Simulation summary

When SnH3BrClF (Pnma) is calculated with HSE06+BSE, the lowest direct exciton binding energy is 3.043 eV.
We ran HSE06+BSE on Na2Hf2O5 (C2/m) (uniaxial strain ε = +1.5% along [100]) and found that its lowest direct exciton binding energy is 0.717 eV, its spectral position of the lowest-energy bright exciton is 4.339 eV and its RI at 589 nm (incl. excitons) is 1.825.